Calculations on CuMg$_2$Si (space group Amm2) with r2SCAN meta-GGA yield an average Bader volume of Mg of 6.5 Å3, an average Bader volume of Cu of 25.4 Å3 and an average Bader volume of Si of 28.9 Å3.

With DFT (PBEsol), we obtain for TiAl3-type InPd$_3$ (space group I4/mmm) (+1.5% uniaxial strain along [110]) a DOS near E$_F$ (about ±0.2 eV) of 0.413 states/eV per atom, an average electron speed at the Fermi level of 6.308 10⁵ m/s, a strain-induced change in total energy of 1.159 meV/atom and a σ (uniaxial, tension positive) of 1.571 GPa.

With r2SCAN meta-GGA, we obtain for In$_2$CuSc (space group Cmcm) a Sc 3d partial density of states at the Fermi level per eV per Sc atom of 0.98, a Cu 3d partial density of states at the Fermi level per eV per Cu atom of 0.10, an In 5s partial density of states at the Fermi level per eV per In atom of 0.065 and an In 5p partial density of states at the Fermi level per eV per In atom of 0.23.

With r2SCAN+rVV10, we obtain for PuCsH$_2$Br$_8$ (space group P$\bar{1}$) a magnitude of the spin contribution to the plutonium magnetic moment in the presence of SOC of 3.24 μB.